DFT results

Q: What does dielectric-dependent PBE0 give for amorphous P2O5 on InGaSb2 (remark: a learned potential made the glass; this method failed its lab check)?
A: The calculated band-gap energy of the gate insulator is 8.908 eV.

Task: estimate the r2SCAN+rVV10 result for Ba2 Ir1 Si1 (No. 160).
Answer: NN Ir–Si separation 2.43 Å, NN Ba–Ir separation 3.32 Å and NN Ba–Si separation 3.32 Å

Q: What does r2SCAN+rVV10 give for Ce1 Rb2 S4 Y1 (No. 10)?
A: The Ce magnetic moment is 0.99 Bohr magnetons.

Q: What does r2SCAN+U give for n = 3 Ruddlesden-Popper Ca4Mn3O10?
A: The ΔHf is -2.64 eV/atom.